According to r2SCAN meta-GGA, HgP2 (P21/c) has a cohesive energy Ec of 2.41 eV atom⁻¹, a crystallographic density Dx of 6.26 g/cm³ and a formation energy with SOC of -0.022 eV atom⁻¹.
According to r2SCAN meta-GGA, Ti2VSe4 (Cm) has a cohesive energy Ec of 4.71 eV atom⁻¹ and a crystallographic density Dx of 5.46 g/cm³.
At the r2SCAN meta-GGA level, AgNpO2(SeO3) (P-1) shows a cohesive energy Ec of 4.82 eV atom⁻¹, a crystallographic density Dx of 7.04 g/cm³ and a formation energy with SOC of -1.834 eV atom⁻¹.
According to r2SCAN+rVV10, Sr6PN2 (R-3) has a cohesive energy Ec of 3.48 eV atom⁻¹ and a crystallographic density Dx of 3.31 g/cm³.
According to r2SCAN meta-GGA, Ba2Sr8Zn (C2/m) has a cohesive energy Ec of 1.77 eV atom⁻¹ and a crystallographic density Dx of 2.93 g/cm³.
According to r2SCAN+rVV10, La4P2Se (R-3m) has a cohesive energy Ec of 5.52 eV atom⁻¹ and a crystallographic density Dx of 5.44 g/cm³.
According to AFQMC, NaIBr2 (C2/m) has a cohesive energy Ec of 2.216 eV atom⁻¹.
At the r2SCAN+rVV10 level, Ba8RhPd2 (C2/m) shows a cohesive energy Ec of 3.20 eV atom⁻¹ and a crystallographic density Dx of 4.51 g/cm³.
At the AFQMC level, NaInSiO4 (I-4) shows a cohesive energy Ec of 5.089 eV atom⁻¹.
According to r2SCAN meta-GGA, Sr4ZnIn (P4/mmm) has a cohesive energy Ec of 2.10 eV atom⁻¹ and a crystallographic density Dx of 3.75 g/cm³.
At the r2SCAN+rVV10 level, Rb2CeUTe4 (P2/m) shows a cohesive energy Ec of 4.20 eV atom⁻¹ and a crystallographic density Dx of 5.58 g/cm³.
According to r2SCAN+rVV10, Tl3CeNp2S6 (C2/m) has a cohesive energy Ec of 4.86 eV atom⁻¹, a crystallographic density Dx of 7.16 g/cm³ and a formation energy with SOC of -1.485 eV atom⁻¹.